First-principles data

Calculations on CoPdAg2In [P3m1] (+2.4% biaxial strain in the (0001) plane, other dimensions held) with TASK yield a DOS within ~0.2 eV of EF of 0.495 states/eV per atom, a spin polarisation of the electronic states near the Fermi level of -30.81 % and a largest on-site spin moment of 2.218 μ_B.
Calculations on CsAcPtO3 [C2/m] with r2SCAN shifted to the HSE06 gap yield a n at 589 nm along the indicatrix axis 3° from the crystallographic c axis of 2.14, a refractive index at 589 nm nearly normal to the bc plane of 2.27 and an index of refraction along b at a wavelength of 589 nm of 2.43.
With r2SCAN+rVV10, we obtain for chalcopyrite In₀.₅Al₀.₅As [I4̄2d, tetragonal] an In RMS displacement per axis at 0 K of 0.041 Å, an Al RMS displacement per axis at 0 K of 0.052 Å and an As RMS displacement per axis at 0 K of 0.042 Å.
Calculations on NiAu₃Zn₆ [P2₁/m, monoclinic] with DFT-r2SCAN yield a Ni 3d projected DOS at the Fermi level (states/eV per Ni atom) of 0.60, an Au 5d projected DOS at the Fermi level (states/eV per Au atom) of 0.066 and a Zn 3d projected DOS at the Fermi level (states/eV per Zn atom) of 0.006.
Calculations on the (100) Cu₂ZnSiTe₂S₂ surface [C2, monoclinic] with HSE06, as a correction to r2SCAN+rVV10 yield a HSE06 depth of the valence band maximum below the vacuum level of 5.03 eV and a surface EA (HSE06) of 3.20 eV.
Calculations on the interface between NiAl(110) and Zr-ended 211 MAX-structured Zr₂SnC(0001) with r2SCAN+rVV10 yield a separation work of 3.81 J/m2, a work of adhesion (capped at twice the metal surface energy) of 3.81 J/m2, a Young's contact angle of 25.2 deg and a metal–substrate distance of 2.40 Å.
With BEEF-vdW, we obtain for BaLa₂Ni [R3m, rhombohedral] a theoretical VBM–CBM gap of 0.00 eV.
Calculations on the O-terminated diamond(001)–AgZn interface with r2SCAN with HSE06 band edges (remark: this method failed its lab check) yield an n-type barrier height of 4.04 eV and a p-type barrier height of 1.25 eV.
Calculations on Ga₂TiF₆ [P3̄m1, trigonal] with r2SCAN+U+rVV10 yield an E_exfol of 18.4 meV/Å², an E_exfoliation of 51 meV atom⁻¹, a monolayer IP of 6.59 eV, a single-layer electron affinity of 4.04 eV and an overall nucleus-to-nucleus thickness of the 2D sheet of 4.95 Å.
With DFT-r2SCAN, we obtain for the (010) alpha-zinc borate phosphate surface (top layer half a layer of Zn, then BO₂, from the bulk band edges) a VBM depth below vacuum of 6.70 eV.
Calculations on the (010) Mg₄Ga₈Sn₄AsN₁₅ surface [Cm, monoclinic] with DFT-r2SCAN yield a surface energy σ of 1.57 J/m2.
Calculations on ordered CdSnAs₁.₅P₀.₅ [C2, monoclinic] (at 600 K) with r2SCAN+rVV10 yield a phononic part of the thermal conductivity for heat flow along the crystallographic a axis of 3.7 W/(m·K), a κL,b of 3.5 W/(m·K) and a lattice thermal conductivity κl in the c direction of 3.4 W/(m·K).